{"compound": "Sn2AgCaTe4", "space_group": "P2/m, monoclinic", "method": "r²SCAN+rVV10", "field gradient Vzz (Ag) [×10²¹ V/m²]": 0.91, "field gradient's asymmetry (Ag)": 0.21, "field gradient Vzz (Ca) [×10²¹ V/m²]": 0.26, "field gradient's asymmetry (Ca)": 1, "quadrupole coupling size (Ca) [MHz]": 0.259, "highest NQR line (Ca) [MHz]": 0.050}
{"compound": "Cr2V", "space_group": "Cmcm, orthorhombic", "method": "r2SCAN", "field gradient Vzz (V) [×10²¹ V/m²]": 0.61, "field gradient's asymmetry (V)": 0.79, "quadrupole coupling size (V) [MHz]": 0.763, "highest NQR line (V) [MHz]": 0.153}
{"compound": "NpMgLi2Se4", "space_group": "P2/m, monoclinic", "method": "r2SCAN", "field gradient Vzz (Mg) [×10²¹ V/m²]": 0.195, "field gradient's asymmetry (Mg)": 0.90, "quadrupole coupling size (Mg) [MHz]": 0.938, "highest NQR line (Mg) [MHz]": 0.252}
{"compound": "TiAuSi", "space_group": "Pnma", "method": "r2SCAN", "field gradient Vzz (Ti) [×10²¹ V/m²]": -1.43, "field gradient's asymmetry (Ti)": 0.31, "quadrupole coupling size (Ti) [MHz]": 8.52, "highest NQR line (Ti) [MHz]": 1.81, "field gradient Vzz (Si) [×10²¹ V/m²]": 2.03, "field gradient's asymmetry (Si)": 0.22}
{"compound": "Rb3Ac2BiS6", "space_group": "C2/m", "method": "r²SCAN+rVV10", "field gradient Vzz (Bi) [×10²¹ V/m²]": -4.01, "field gradient's asymmetry (Bi)": 0.03, "quadrupole coupling size (Bi) [MHz]": 40.9, "highest NQR line (Bi) [MHz]": 6.82, "field gradient Vzz (Ac) [×10²¹ V/m²]": 16.1, "field gradient's asymmetry (Ac)": 0.01}
{"compound": "MgTi3V5O16", "space_group": "P1", "method": "r²SCAN+U", "field gradient Vzz (Mg) [×10²¹ V/m²]": 1.26, "field gradient's asymmetry (Mg)": 0.20, "quadrupole coupling size (Mg) [MHz]": 6.07, "highest NQR line (Mg) [MHz]": 1.81}
{"compound": "ZnRa2Ge2O7", "space_group": "P-421m, tetragonal", "method": "r2SCAN", "field gradient Vzz (Ge) [×10²¹ V/m²]": 8.55, "field gradient's asymmetry (Ge)": 0.72, "quadrupole coupling size (Ge) [MHz]": 40.5, "highest NQR line (Ge) [MHz]": 6.46}
{"compound": "BiSn4Sb2", "space_group": "R-3m, rhombohedral", "method": "r²SCAN+rVV10", "field gradient Vzz (Bi) [×10²¹ V/m²]": 4.88, "field gradient's asymmetry (Bi)": 0.00, "quadrupole coupling size (Bi) [MHz]": 49.8, "highest NQR line (Bi) [MHz]": 8.30}